Calculated properties

When wurtzite CdTe (P63mc) is calculated with r²SCAN, the unit-cell volume is 141.5 Å³ and the number of formula units Z is 2.

We ran GGA-PBEsol on tetragonal TaAl$_2$ (P4/mmm) and found that its conventional cell volume is 62.60 Å³ and its number of atoms in the cell is 3.

When tetragonal CuPN$_2$ (I$\bar{4}$2d) is calculated with HSE, the unit cell volume (Z = 4) is 153.6 Å³ and the volume per atom is 9.600 Å³.

When rhombohedral CdTeF$_6$ (R$\bar{3}$) is calculated with r²SCAN, the unit cell volume (hexagonal axes, Z = 3) is 391.7 Å³.

When orthorhombic Y$_3$Ir$_3$Sn (Cmcm) is calculated with r²SCAN, the volume of the conventional unit cell is 605.6 Å³ and the number of atoms in the cell is 28.

When trigonal Ba$_2$CoCuO$_6$ (P$\bar{3}$m1) is calculated with GGA-PBEsol, the unit cell volume is 131.9 Å³ and the number of formula units Z is 1.

When rhombohedral B$_2$Al$_5$As$_4$Sb$_3$ (R3m) is calculated with HSE, the unit cell volume (hexagonal axes) is 950.7 Å³ and the number of formula units Z is 3.

We ran r²SCAN on rhombohedral LiYS$_2$ (R$\bar{3}$m) and found that its volume of the unit cell (hexagonal axes) is 245.2 Å³, its number of formula units Z is 3 and its volume per atom is 20.43 Å³.

When Ag2HfWO6 (R3) is calculated with GGA-PBEsol, the volume of the unit cell (hexagonal axes) is 400.4 Å³ and the number of atoms in the cell is 30.

When Ca3Mg8RuRh3 (I4/mmm) is calculated with r²SCAN, the unit cell volume (Z = 4) is 1189 Å³ and the volume per atom is 19.82 Å³.

When rhombohedral KTa(PO$_4$)$_2$ (R$\bar{3}$) is calculated with r²SCAN, the volume of the conventional unit cell (hexagonal axes) is 531.7 Å³ and the number of formula units Z is 3.

When tetragonal Co$_3$Ni (P4/mmm) is calculated with MACE-MPA-0 (machine-learned potential), the unit cell volume is 43.73 Å³ and the number of formula units Z is 1.